First-principles data

Q: What does r2SCAN give for V3Au2 in I4/mmm?
A: The interband ε2 (3 eV) is 16 and the interband ε2 (5 eV) is 9.5.

Task: estimate the r2SCAN result for Co4Pt5 in I4/mmm.
Answer: interband ε2 (0.5 eV) 144, interband ε2 (0.75 eV) 100, interband ε2 (1 eV) 71, interband ε2 (1.25 eV) 53, interband ε2 (1.5 eV) 36 and interband ε2 (2 eV) 25

Task: estimate the r2SCAN result for CrRhGa2 in Fm-3m.
Answer: interband ε2 (0.5 eV) 19, interband ε2 (0.75 eV) 23, interband ε2 (1 eV) 22, interband ε2 (1.25 eV) 19, interband ε2 (1.5 eV) 16 and interband ε2 (2 eV) 17

Q: What does r2SCAN give for orthorhombic Ag5Au2Ge in Pbam?
A: The interband ε2 (3 eV) is 5.8 and the interband ε2 (5 eV) is 4.6.

Task: estimate the r2SCAN result for hexagonal LaRh3Sn2 in P6/mmm.
Answer: interband ε2 (3 eV) 9.3 and interband ε2 (5 eV) 8.3

Q: What does r2SCAN give for Ni8Ge2Si in C2/m?
A: The interband ε2 (3 eV) is 8.9 and the interband ε2 (5 eV) is 9.1.

Task: estimate the r2SCAN result for tetragonal Y4CON2 in I4/mmm.
Answer: interband ε2 (3 eV) 5.5 and interband ε2 (5 eV) 4.5

Task: estimate the r2SCAN+rVV10 result for Ba3AuP in P21/m.
Answer: interband ε2 (3 eV) 4.4 and interband ε2 (5 eV) 5.1

Task: estimate the r2SCAN result for LiSc3Ru2 in P4/mmm.
Answer: interband ε2 (0.5 eV) 52, interband ε2 (0.75 eV) 16, interband ε2 (1 eV) 12, interband ε2 (1.25 eV) 17, interband ε2 (1.5 eV) 17 and interband ε2 (2 eV) 15

Q: What does r2SCAN give for ZrAuGa in P-6m2?
A: The interband ε2 (0.5 eV) is 0.25, the interband ε2 (0.75 eV) is 11, the interband ε2 (1 eV) is 33, the interband ε2 (1.25 eV) is 22, the interband ε2 (1.5 eV) is 21 and the interband ε2 (2 eV) is 26.

Q: What does r2SCAN give for rhombohedral Hf3Rh4Zn in R-3m?
A: The interband ε2 (0.5 eV) is 49, the interband ε2 (0.75 eV) is 27, the interband ε2 (1 eV) is 16, the interband ε2 (1.25 eV) is 13, the interband ε2 (1.5 eV) is 12 and the interband ε2 (2 eV) is 11.

Q: What does r2SCAN give for monoclinic SrPdZrS3 in P21/m?
A: The interband ε2 (3 eV) is 6.2 and the interband ε2 (5 eV) is 6.1.